DFT results

With DFT-LDA, we obtain for trigonal AlCoRhRu (P3m1) (remark: another spin order may be lower) a total spin moment of 2.09 μB per formula unit.